Simulation summary

PET-OMAD-S (machine-learned potential) run on hexagonal MgB2, under uniaxial strain of +3% in the [11-20] direction finished: lowest optical phonon at the zone centre (negative if imaginary) = 309.4 cm⁻¹
r2SCAN+SOC run on Cd2OS (Cmc21) (remark: The undoped crystal's own electrons and holes change the coefficient by 10 μV/K or more up to 10¹⁸ per cm³ at 600 K and up to 10¹⁹ at 900 K, and the second set's often at heavier doping and lower temperature too. Those values, of which some even have their sign reversed, hang on the gap, and on giving electrons and holes the same relaxation time. r2SCAN usually makes a gap too narrow. HSE06 gives these bands a gap of 1.06 eV) finished: undoped conductivity over relaxation time (a, 300 K) = 0.00033 ×10¹⁸ per Ω m s, undoped conductivity over relaxation time (a, 600 K) = 0.089 ×10¹⁸ per Ω m s, undoped conductivity over relaxation time (a, 900 K) = 0.68 ×10¹⁸ per Ω m s, undoped conductivity over relaxation time (b, 300 K) = 0.00023 ×10¹⁸ per Ω m s, undoped conductivity over relaxation time (b, 600 K) = 0.062 ×10¹⁸ per Ω m s, undoped conductivity over relaxation time (b, 900 K) = 0.48 ×10¹⁸ per Ω m s
HSE06 run on Ca2Hf3O8 (C2/m, #12), shear strain of +0.75% between the [100] and [010] directions finished: theoretical smallest direct gap = 5.989 eV
r2SCAN run on BaMg10Ag2 (Fmmm, #69) finished: field gradient Vzz (Ba) = 3.88 ×10²¹ V/m², field gradient's asymmetry (Ba) = 0.08, quadrupole coupling size (Ba) = 22.1 MHz, highest NQR line (Ba) = 11.1 MHz, field gradient Vzz (Ag) = -3.49 ×10²¹ V/m², field gradient's asymmetry (Ag) = 0.27
GFN1-xTB (tight binding) run on In6GaAlN8 (P3m1), -1.2% biaxial strain in the (0001) plane finished: volume = 15.8 Å³ per atom
r2SCAN run on L12 NbIr3 (100) surface, top layer a half-occupied layer of Ir, then NbIr finished: surface energy = 3.50 J/m²
rVV10 run on UBiTe (P4/nmm, #129) finished: density of states within about 0.2 eV of the Fermi level = 1.314 states/eV per atom, spin polarisation near the Fermi level = 83.01 %, largest spin moment on one atom = 2.600 μB
r2SCAN run on Hf3GaN (Cmcm, #63) finished: magnetic moment = 0.00 μB per atom
r2SCAN run on AgNbF6 (P42/mcm) finished: electrons per atom (filled shells, Ag 4d) = 9.9, band centre from the valence band top (filled shells, Ag 4d) = -0.41 eV, electrons per atom (filled shells, Nb 4d) = 2.2, band centre from the valence band top (filled shells, Nb 4d) = -5.64 eV, electrons per atom (filled shells, F 2p) = 5.5, band centre from the valence band top (filled shells, F 2p) = -4.12 eV
r2SCAN run on LiPaTiS4 (Imma, #74) finished: formation energy = -1.72 eV per atom
PBEsol run on NbMo2C (Cmcm, #63) finished: bulk modulus = 285 GPa
r2SCAN run on Pd8Au2Ge (C2/m, #12) finished: interband ε2 (0.5 eV) = 125, interband ε2 (0.75 eV) = 70, interband ε2 (1 eV) = 51, interband ε2 (1.25 eV) = 39, interband ε2 (1.5 eV) = 29, interband ε2 (2 eV) = 19
HSE06 run on TaMoVCrC2 (P4mm, #99), under uniaxial strain of +1% in the [110] direction finished: volume = 11.3 Å³ per atom
r2SCAN+rVV10 run on La6BiSb3As2 (C2/m) finished: states at the Fermi level per eV per atom of its element (La 5d) = 0.059, states at the Fermi level per eV per atom of its element (La 4f) = 0.016, states at the Fermi level per eV per atom of its element (Bi 6s) = 0.00, states at the Fermi level per eV per atom of its element (Bi 6p) = 0.095, states at the Fermi level per eV per atom of its element (Sb 5s) = 0.00, states at the Fermi level per eV per atom of its element (Sb 5p) = 0.064
r2SCAN+rVV10 run on P-4m2 InGaAs2(100) [zincblende (110)] on C2/m BiSe2(100) finished: work of separation = 1.12 J/m², shortest distance across = 2.42 Å, interface dipole = 0.56 eV
r2SCAN+SOC run on SrCuScTe2Se (Cmcm) finished: valence spin splitting = 0.00 meV, valence spin splitting coefficient α = 0.00 eV Å, conduction spin splitting = 0.00 meV, conduction spin splitting coefficient α = 0.00 eV Å
r2SCAN run on Mg3Zn4Al2 (C2/m, #12) finished: shear modulus = 27.1 GPa, Young's modulus = 71.0 GPa, Poisson ratio = 0.31, density = 4.14 g/cm³, hydrostatic bulk modulus = 60.0 GPa, universal anisotropy index = 0.67
r2SCAN run on CuAu6In2 (P42/mnm, #136) finished: states at Fermi level with spin-orbit coupling = 0.23 per eV per atom
r2SCAN+U run on Sr2HoMoO6 (P21/c) finished: elastic constant (C46) = 8.0 GPa
HSE06+SOC run on Mg2GaSbN4 (Pmn21), electrons finished: highest power factor over relaxation time (300 K) = 1.9 ×10¹⁰ W/(m K² s), highest power factor over relaxation time (600 K) = 5.2 ×10¹⁰ W/(m K² s), highest power factor over relaxation time (900 K) = 9.3 ×10¹⁰ W/(m K² s)
r2SCAN run on CaSn3S4 (Cmmm, #65) (remark: metallic, and in good metals electrons carry most of the heat) finished: bulk over shear modulus = 1.83, longitudinal sound speed = 4.80 km/s, transverse sound speed = 2.70 km/s, mean sound speed = 3.00 km/s, Debye temperature = 308 K, minimum lattice thermal conductivity = 0.67 W/(m K)
r2SCAN+rVV10 run on HgGa2TeSe3 (P1, #1) finished: energy above hull = 16 meV/atom, cohesive energy = 3.01 eV/atom, density = 6.16 g/cm³, formation energy with spin-orbit coupling = -0.528 eV/atom
r2SCAN run on Na3Hg2 (P42/mnm) finished: electrons per atom (filled shells, Hg 5d) = 10, band centre from the Fermi level (filled shells, Hg 5d) = -7.61 eV
r2SCAN run on Ti3NbAl3 (P63/m) finished: mean Bader charge (Ti) = 0.63 e, mean Bader charge (Nb) = -0.49 e, mean Bader charge (Al) = -0.46 e
r2SCAN run on MnCo6Al5 (Cmmm, #65) finished: elastic constant (C44) = 153 GPa, elastic constant (C55) = 155 GPa, elastic constant (C66) = 54.1 GPa
r2SCAN+SOC run on BiInTe3 (P21/m, #11) (remark: The undoped crystal's own electrons and holes change the coefficient by 10 μV/K or more up to 10¹⁹ per cm³ at 300 K, up to 10²⁰ at 600 K and up to 10²⁰ at 900 K, and the second set's often at heavier doping and lower temperature too. Those values, of which some even have their sign reversed, hang on the gap, and on giving electrons and holes the same relaxation time. r2SCAN usually makes a gap too narrow. HSE06 gives these bands a gap of 0.24 eV) finished: undoped conductivity over relaxation time (300 K) = 0.22 ×10¹⁸ per Ω m s, undoped conductivity over relaxation time (600 K) = 1.8 ×10¹⁸ per Ω m s, undoped conductivity over relaxation time (900 K) = 4.1 ×10¹⁸ per Ω m s
r2SCAN run on TiPtGa2 (P4/mmm, #123) finished: states at the Fermi level per eV per atom of its element (Ti 3d) = 1.14, states at the Fermi level per eV per atom of its element (Pt 5d) = 0.31, states at the Fermi level per eV per atom of its element (Ga 4s) = 0.022, states at the Fermi level per eV per atom of its element (Ga 4p) = 0.14
r2SCAN shifted to the HSE06 gap run on CuAlTeO6 (P42nm) finished: refractive index at long wavelengths = 2.38, electronic permittivity = 5.66, refractive index at 589 nm = 2.75, birefringence at long wavelengths = 0.017, birefringence at 589 nm = 0.183, onset of direct absorption at 1 per μm = 2.41 eV
r2SCAN+U run on NiS3O9 (Cc, #9) finished: electron mass (along b) = 5.0 m_e, electron mass (at 11° from the normal to the bc plane) = 6.6 m_e, electron mass (at 11° from c) = 14 m_e
r2SCAN+SOC run on LaMgCuP2 (P3m1) (remark: The undoped crystal's own electrons and holes change the coefficient by 10 μV/K or more up to 10¹⁸ per cm³ at 600 K and up to 10¹⁹ at 900 K, and the second set's often at heavier doping and lower temperature too. Those values hang on the gap, and on giving electrons and holes the same relaxation time. r2SCAN usually makes a gap too narrow. HSE06 gives these bands a gap of 1.03 eV) finished: undoped carriers of each sign (600 K) = 1.1e+17 per cm³, undoped carriers of each sign (900 K) = 2.4e+18 per cm³
r2SCAN run on TaNb5C6 (C2/m, #12) finished: plasma frequency = 6.76 eV, rms Fermi velocity = 7.78 ×10⁵ m/s, resistivity times mean free path = 8.63 ×10⁻¹⁶ Ω m², lowest plasma frequency = 6.55 eV, highest plasma frequency = 6.93 eV, resistivity times mean free path along best axis = 8.22 ×10⁻¹⁶ Ω m²
r2SCAN run on delafossite CuRhO2 (R-3m) finished: hole mass (in the ab plane) = 1.8 m_e, hole mass (along c) = 6.9 m_e